Calculated properties

Formula & Space group & Method & Result \\
\hline
Zr-Fe-Cu compound Zr₂FeCu & Fm3̄m, #225 & r2SCAN & volume of the unit cell 271.2 Å³; number of formula units Z 4 \\
Mg₂Li₂CO & R3m, #160 & PBE & cell volume (hexagonal axes, 18 atoms) 215.0 Å³ \\